Crystal & Space group & System & Functional & Remark & Result \\
\hline
monoclinic Tl$_2$PbIn$_2$Br$_6$ & No. 12 & - & r2SCAN+rVV10 & - & electric field gradient (EFG) V$_{zz}$ at thallium nuclei -4.89 ×10²¹ V/m²; EFG asymmetry parameter η at the Tl site 0.81; electric field gradient (EFG) V$_{zz}$ at lead nuclei 6.25 ×10²¹ V/m²; EFG asymmetry parameter η at the Pb site 0.19; electric field gradient (EFG) V$_{zz}$ at indium nuclei 0.94 ×10²¹ V/m²; EFG asymmetry parameter η at the In site 0.12 \\
hexagonal ScInCO & No. 186 & - & GGA-PBEsol & doubtful & average high-frequency dielectric constant 9.308; isotropically averaged refractive index n(λ → ∞) 3.051 \\
γ-bismuth triborate & No. 14 & Pb replacing Bi & DD-RSH-CAM & - & (+/0) CTL above the VBM 0.95 eV; (+/0) CTL below the CBM 5.11 eV; (0/−) CTL above the VBM 1.66 eV; (0/−) CTL below the CBM 4.40 eV \\
a-TeO$_2$ & - & missing O atom & HSE & this method failed its lab check; a learned potential made the glass & std. dev. of the +2/+1 charge transition level (above VBM, over sites) 0.38 eV; std. dev. of the +1/0 charge transition level (above VBM, over sites) 0.34 eV; std. dev. of the 0/-1 charge transition level (above VBM, over sites) 0.25 eV; std. dev. of the -1/-2 charge transition level (above VBM, over sites) 0.31 eV; std. dev. of the +2/0 charge transition level (above VBM, over sites) 0.22 eV; std. dev. of the 0/-2 charge transition level (above VBM, over sites) 0.27 eV \\
hexagonal Sc$_5$Ge$_3$ & No. 193 & - & r²SCAN & - & G-modulus 72.7 GPa; Young's modulus 172 GPa; negative ratio of transverse to axial strain 0.18; volumetric mass density 4.57 g/cm^3; bulk modulus (K) 89.2 GPa; universal anisotropy index A^U 0.09 \\
rhombohedral Ti$_2$Ru$_3$As$_2$ & No. 160 & hole-type charge carriers & HSE06 + SOC & - & Seebeck coefficient at 900 K and a carrier concentration of 1e+18 cm⁻³ 473 μV/K; Seebeck coefficient at 900 K and a carrier concentration of 1e+19 cm⁻³ 441 μV/K; Seebeck coefficient at 900 K and a carrier concentration of 1e+20 cm⁻³ 255 μV/K; Seebeck coefficient at 900 K and a carrier concentration of 1e+21 cm⁻³ 103 μV/K \\
Au(110) deposited on CdSiAs$_2$(101) & - & - & r2SCAN+rVV10 & this method failed a lab check: work of separation & work of separation 1.41 J/m2 \\
trigonal Mg$_2$Ga$_2$Te$_5$ & No. 164 & - & r2SCAN+rVV10 & - & 4s orbital population per Ga atom (occupied states) 1.2; occupied Ga 4s band centre relative to the VBM -7.36 eV; 4p orbital population per Ga atom (occupied states) 1.8; 5s orbital population per Te atom (occupied states) 1.8; occupied Te 5s band centre relative to the VBM -11.07 eV; 5p orbital population per Te atom (occupied states) 4.7 \\